Calculated properties

monoclinic Na2LiSe3 (Cm, no. 8)
functional: G0W0+BSE
binding energy of the first direct exciton: 0.529 eV
energy of the first bright exciton: 2.495 eV

Föppl-structure Li2O2, carbon-on-oxygen substitution, at the chemical potentials of the host's decomposition phases
functional: r²SCAN with HSE06 band edges
remark: further charges may be stable
formation energy (charge +1, Fermi level at VBM): 5.66 eV
formation energy (charge 0, Fermi level at VBM): 6.79 eV
formation energy (charge -2, Fermi level at VBM): 9.09 eV